cesium rubidium chromium oxide (CsRbCrO₄) (space group P3m1, #156)
functional: DFT-r2SCAN
remark: the crystal is unstable
ΔE for O₂ release: 4.71 eV per molecule

TlInO₂Cl₂ (space group Pmm2, #25), species: O2, start: crystal
functional: r2SCAN+rVV10
remark: the crystal is unstable
ΔE for O₂ release: -0.64 eV per molecule

Na4FeO5 (space group P4/n)
functional: r2SCAN+U
remark: the crystal is unstable
ΔE for O₂ release: -0.29 eV per molecule

Ra3BaCo4O12 (space group P-6m2)
functional: r2SCAN+U
remark: the crystal is unstable
ΔE for O₂ release: 2.49 eV per molecule

actinium silver oxide (Ac₂AgO₄) (space group I4/mmm, #139)
functional: DFT-r2SCAN
ΔE for O₂ release: 1.87 eV per molecule
mass of O₂ liberated in step 1 per unit mass of starting material: 2.6 %